| compound | symmetry | system | method | phonon-limited resistivity at 300 K [μΩ cm] |
|---|---|---|---|---|
| Hf2Nb2CN | Cmmm | at the lattice parameters of Hf2Zr2CN | PBEsol | 45.3 |